First-principles data

Compound  Space group  Functional  Mean bond length between the Bi site and its 2 nearest neighbours [Å]
Nb2NiBi  P21/m  r2SCAN meta-GGA  2.572